Computed values

Task: estimate the r²SCAN result for Pt2HoSi2 in #129.
Answer: real permittivity ε′ at 633 nm -2.3 and Im(ε) at 633 nm 11